Q: What does r²SCAN+rVV10 with HSE06 band edges give for a v_S center in ZrS2 (space group P63mc, No. 186) (2a site (0, 0, 0.12), most favorable growth conditions for the defect) (remark: further charges may be stable)?
A: The defect formation energy at mid-gap is 1.35 eV.

Q: What does r²SCAN with HSE06 band edges give for La on Ca's site in CaB4S7 (space group Pmn21) (in the growth that favours it most) (remark: further charges may be stable)?
A: The defect formation energy at mid-gap is 0.36 eV.

Task: estimate the r²SCAN with HSE06 band edges result for Mg on Cu's site in kesterite Cu2ZnGeS4 (space group I-4) (site 2c at 0 0.5 0.25, in the growth that favours it most) (remark: further charges may be stable).
Answer: defect formation energy at mid-gap 0.78 eV

Q: What does r²SCAN with HSE06 band edges give for a Sb_Sn center in BiSnSbO6 (space group P-31c, No. 163) (in the growth limit that most favours this defect)?
A: The defect formation energy at mid-gap is -0.49 eV.

Q: What does r²SCAN with HSE06 band edges give for a B_Sn center in Heusler Ru2TiSn (in the growth limit that most favours this defect)?
A: The defect formation energy at mid-gap is 1.56 eV.

Task: estimate the r²SCAN with HSE06 band edges result for interstitial Hf in Hf3ZrO8 (space group P1) (in the growth that favours it most) (remark: further charges may be stable).
Answer: defect formation energy at mid-gap 1.38 eV

Q: What does r²SCAN+rVV10 with HSE06 band edges give for F on I's site in Re6Se7I4 (space group R3c) (site 18b at 0.07 0.4 0.95, in equilibrium with the phases into which the crystal would decompose)?
A: The defect formation energy at mid-gap is 0.68 eV.

Q: What does r²SCAN with HSE06 band edges give for a v_Ta center in Sr3Ta6Si4O26 (space group P-62m, No. 189) (in the growth limit that most favours this defect) (remark: further charges may be stable)?
A: The defect formation energy at mid-gap is 6.94 eV.